Simulation summary

DFT (PBE) gives rhombohedral CuPtTe3 (R3m, no. 160) a unit-cell volume (hexagonal axes) of 393.6 Å³, a number of atoms in the cell of 15 and a volume per atom of 26.24 Å³.
PET-MAD-S 1.6 (machine-learned potential) gives h-ScN (P63/mmc) a volume of the conventional unit cell of 53.26 Å³, a number of atoms in the cell of 4 and a volume per atom of 13.32 Å³.
DFT (PBEsol) predicts that Hf5CN4 (R-3m) has a volume of the conventional unit cell (hexagonal axes) of 345.2 Å³ and a number of formula units Z of 3.
PET-MAD-S 1.6 (machine-learned potential) gives orthorhombic Au3Sn (Imm2, no. 44) a conventional cell volume (Z = 2) of 155.1 Å³ and a volume per atom of 19.38 Å³.